First-principles data

## intermetallic CoRu3Ag6Cu6 [Pm, monoclinic]
HSE12 results
remark: doubtful: it includes the strain energy of another functional's geometry
enthalpy of mixing ΔH_mix from the R-3m end members Co2Ag3Cu3 and Ru2Ag3Cu3: -64.69 meV per atom